DFT results

## PbSi5Se8 in C2/m
rVV10 results
cell volume V: 630.4 Å³
number of atoms in the cell: 28

## ZrTa5C2 in P4mm
r²SCAN results
volume of the conventional unit cell: 122.6 Å³
number of atoms in the cell: 8
volume per atom: 15.33 Å³

## PtInCl₇ in C222
r²SCAN+rVV10 results
unit-cell volume (Z = 4): 1032 Å³

## RuCoNi₂Si₈ in R3̄m
PBE results
volume of the conventional unit cell (hexagonal axes): 491.2 Å³
number of atoms in the cell: 36
volume per atom: 13.65 Å³

## Ge₂ZrTiO₆ in P4/mmm
SevenNet-0 (machine-learned potential) results
unit-cell volume (10 atoms): 130.6 Å³

## AlB₂N₃ in Cc
r²SCAN results
cell volume: 214.1 Å³
number of formula units Z: 4
volume per atom: 8.922 Å³

## Mg32Hf4BiN3 in P-3m1
r²SCAN results
volume of the conventional unit cell (Z = 1): 847.2 Å³

## NaAgPdH₄ in I4̄m2
RPBE results
unit-cell volume: 173.6 Å³
number of atoms in the cell: 14